Computed values

crystal & space group & system & theory & result \\
\hline
CaMg$_2$N$_2$ (calcium magnesium nitride) & P$\bar{3}$m1 & neutral Ca monovacancy (VCa), Ca-rich growth conditions & r2SCAN & energy of formation with atoms fixed at their unrelaxed positions 7.24 eV; net moment change 0.0 μB \\
MoCr$_2$MnAl$_2$ & P4mm & neutral Mn monovacancy (VMn), Mn-rich growth conditions & r2SCAN & energy of formation with atoms fixed at their unrelaxed positions 2.14 eV; net moment change -1.6 μB \\
TaCo$_2$B & P2$_1$/c & neutral Ta monovacancy (VTa), Ta-rich growth conditions & r2SCAN & energy of formation with atoms fixed at their unrelaxed positions 5.09 eV \\
Mn$_2$(PO$_4$)Cl & Pna2$_1$ & neutral P monovacancy (VP), P-rich growth conditions & r2SCAN+U & energy of formation with atoms fixed at their unrelaxed positions 15.87 eV; net moment change 1 μB \\
La2Au3Ga4Sn & P-4m2 & neutral Sn vacancy, Sn-rich & r2SCAN & energy of formation with atoms fixed at their unrelaxed positions 1.24 eV \\
SrPd$_3$O$_4$ & Pm$\bar{3}$n & neutral Pd monovacancy (VPd), Pd-rich growth conditions & r2SCAN & energy of formation with atoms fixed at their unrelaxed positions 2.28 eV; net moment change 0.0 μB \\
Rh2O3 & Pbcn & neutral O vacancy, site 4c at 0 0.55 0.25, O-rich & r2SCAN & energy of formation with atoms fixed at their unrelaxed positions 3.39 eV; net moment change 0.0 μB \\
Nb$_3$B$_3$C & Cmcm & neutral B monovacancy (VB), 4c position, (x, y, z) = (0, 0.48, 0.25), boron-rich environment & r2SCAN & energy of formation with atoms fixed at their unrelaxed positions 1.19 eV; net moment change 0.0 μB \\
Sr7Ir4O19 & P-1 & neutral O vacancy, site 2i at 0.18 0.4 0.11, O-rich & r2SCAN & energy of formation with atoms fixed at their unrelaxed positions 2.97 eV; net moment change 0.0 μB \\
Heusler Ru2MnGa & Fm-3m & neutral Ru vacancy, Ru-rich & r2SCAN & energy of formation with atoms fixed at their unrelaxed positions 2.00 eV; net moment change 0.5 μB \\
argyrodite-type Ag$_7$TaS$_6$ & Pc & neutral Ag monovacancy (VAg), 2a position, fractional coordinates 0.44, 0.14, 0.94, silver-rich environment & r2SCAN & energy of formation with atoms fixed at their unrelaxed positions 1.06 eV \\
BaAgSeF & P4/nmm & neutral F monovacancy (VF), F-rich growth conditions & r2SCAN & energy of formation with atoms fixed at their unrelaxed positions 6.54 eV; net moment change 0.9 μB \\
Cs$_2$SiP$_2$ & Ibam & neutral P monovacancy (VP), P-rich growth conditions & r2SCAN+rVV10 & energy of formation with atoms fixed at their unrelaxed positions 2.98 eV; net moment change 1 μB \\
ErPd2Si & Pnma, #62 & neutral silicon vacancy defect, under silicon-rich conditions & r2SCAN & energy of formation with atoms fixed at their unrelaxed positions 2.57 eV; change in total magnetic moment excluding 4f moments 0.0 μB \\
Ir$_3$Ge$_7$ & Im$\bar{3}$m & neutral Ge monovacancy (VGe), Wyckoff 12d, x = 0.25, y = 0, z = 0.5, germanium-rich growth & r2SCAN & energy of formation with atoms fixed at their unrelaxed positions 0.85 eV; net moment change 0.0 μB \\
MoAl$_5$ & P6$_3$22 & neutral Mo monovacancy (VMo), Mo-rich growth conditions & r2SCAN & energy of formation with atoms fixed at their unrelaxed positions 3.54 eV; net moment change 0.0 μB \\